First-principles data

crystal & space group & case & method & result \\
\hline
Mg2NiAl & P63/mmc & +0.75% uniaxial strain along [1-100] & PBEsol+DMFT & γ 3.496 mJ/(mol K²) \\
TiAg4Zn5 & P4/mmm & - & r2SCAN & energy above hull (E_hull) 40 meV per atom; energy of cohesion 2.43 eV per atom; N(E_F) 0.30 per eV per atom; bare Sommerfeld coefficient 7.1 mJ/(mol K²); ρ_calc 8.63 g/cm3 \\